According to GGA-PBEsol, LaPtSn₃ in I4mm, tetragonal has a unit cell volume (10 atoms) of 251.8 Å³.
At the r²SCAN level, Y₃Cu₄Ge₄ in Immm, orthorhombic shows a unit cell volume of 385.2 Å³ and a number of atoms in the cell of 22.